Task: estimate the r²SCAN+rVV10 result for tetragonal ordered Hg0.25Cd0.75Te in I-42m.
Answer: nearest neighbours (Cd–Te) 2.82 Å and nearest neighbours (Hg–Te) 2.83 Å

Task: estimate the r2SCAN result for tetragonal Y5PdAg4 in P4/mmm.
Answer: volume 23.3 Å³/atom

Q: What does r2SCAN give for Ba2Rh5Sn4 in Fmmm?
A: The mean Bader charge (Ba) is 1.30 e, the mean Bader charge (Rh) is -0.78 e and the mean Bader charge (Sn) is 0.32 e.

Q: What does r2SCAN give for NaHgBF4 in C2/m?
A: The mean Bader basin volume (Na) is 8.9 Å³, the mean Bader basin volume (Hg) is 37.6 Å³, the mean Bader basin volume (B) is 1.0 Å³ and the mean Bader basin volume (F) is 15.5 Å³.

Q: What does r2SCAN give for orthorhombic BaInGa2Sn in Imm2?
A: The elastic constant (C44) is 26.6 GPa, the elastic constant (C55) is 33.5 GPa and the elastic constant (C66) is 23.4 GPa.

Task: estimate the r²SCAN+rVV10 result for orthorhombic Ca3TeSe2 in Immm.
Answer: calculated band gap 2.04 eV

Task: estimate the r2SCAN result for trigonal Sc2WO6 in P321.
Answer: bulk modulus 172 GPa

Q: What does r2SCAN give for orthorhombic Mg8ZnIn2 in Immm?
A: The bulk modulus is 44 GPa.

Q: What does HSE06 with spin–orbit coupling give for orthorhombic ScInTe3 in Cmc2_1?
A: The undoped Seebeck coefficient (a, 600 K) is 239 μV/K, the undoped Seebeck coefficient (a, 900 K) is 134 μV/K, the undoped Seebeck coefficient (b, 600 K) is 829 μV/K, the undoped Seebeck coefficient (b, 900 K) is 598 μV/K, the undoped Seebeck coefficient (c, 600 K) is -485 μV/K and the undoped Seebeck coefficient (c, 900 K) is -308 μV/K.

Q: What does r²SCAN+rVV10 give for orthorhombic SO2Cl2 (sulfuryl chloride) in Fdd2 (under an applied pressure of 2 GPa)?
A: The calculated band gap is 4.65 eV.

Task: estimate the r²SCAN+rVV10 result for amorphous Ti51Si35Ta14 oxide (remark: a learned potential made the glass).
Answer: electronic dielectric constant 3.66 and static dielectric constant 11.7

Task: estimate the HSE06 result for orthorhombic BaMo2O5(SeO3)2 in Cmc2_1.
Answer: electronic permittivity 3.49, refractive index 1.87, birefringence 0.156, reflectance below the gap 0.092 and electronic polarisability 26.9 Å³ per formula unit

Q: What does r2SCAN give for monoclinic CaPd3Sb2 in C2/m?
A: The unscreened plasma energy of free electrons is 3.90 eV, the least unscreened plasma energy over polarisations is 2.97 eV, the lowest plasmon is 13.18 eV, the plasmonic quality −ε1/ε2 at 633 nm is 0.36, the sunlight absorbed by an opaque piece is 43 % and the daylight through a 10 nm film is 41 %.

Q: What does r2SCAN give for tetragonal Zr2Bi in I4/mmm?
A: The width of hyperbolic range is 0.00 eV and the mean interband ε2 from 800 to 2500 nm is 31.

Q: What does HSE06 give for hexagonal Mg3ReH7 in P6_3/mmc?
A: The calculated band gap is 3.66 eV.

Q: What does AK13 give for rhombohedral CdAlPS in R3m?
A: The mean electronic relative permittivity is 5.538 and the long-wavelength refractive index (mean over directions) is 2.353.

Q: What does r²SCAN with spin–orbit coupling give for electrons as charge carriers in tetragonal Rb3PtH5 in P4/mbm?
A: The Seebeck coefficient at 600 K (doping 1e+18 per cm³) is -703 μV/K, the Seebeck coefficient at 600 K (doping 1e+19 per cm³) is -504 μV/K, the Seebeck coefficient at 600 K (doping 1e+20 per cm³) is -307 μV/K and the Seebeck coefficient at 600 K (doping 1e+21 per cm³) is -117 μV/K.

Task: estimate the r2SCAN result for tetragonal MgHfN2 in I4_1/amd.
Answer: electron density of states mass 0.38 m_e, effective density of conduction states at 300 K 5.8e+18 per cm³, distance to the next conduction band 2.04 eV, hole mass 0.64 m_e, hole density of states mass 1.4 m_e and effective density of valence states at 300 K 4e+19 per cm³

Q: What does HSE06 give for CuSnSb in P3m1?
A: The calculated band gap with spin-orbit coupling is 0.00 eV.

Task: estimate the HSE06 result for an interstitial Co atom in MgO (magnesium oxide).
Answer: transition level above valence band (+3/+2) 0.32 eV, transition level below conduction band (+3/+2) 6.22 eV, transition level above valence band (+2/+1) 2.68 eV, transition level below conduction band (+2/+1) 3.86 eV, transition level above valence band (+1/0) 4.96 eV and transition level below conduction band (+1/0) 1.58 eV

Task: estimate the r²SCAN+rVV10 with HSE06 band edges result for cubic GaSb(110) covered by D019 Ti3Al(10-10) (remark: this method failed a lab check: a barrier's change between two metals on one substrate).
Answer: electron barrier 0.459 eV and hole barrier 0.155 eV

Task: estimate the r2SCAN result for tetragonal SrAg3Si in P4/nmm.
Answer: bulk modulus 68 GPa

Q: What does r2SCAN give for triclinic Mg2Ga5Al2 in P-1?
A: The resistivity times mean free path along worst axis is 16.1 ×10⁻¹⁶ Ω m².

Q: What does r2SCAN give for monoclinic Ba8Ag2As in Cm?
A: The states at the Fermi level is 0.69 per eV per atom.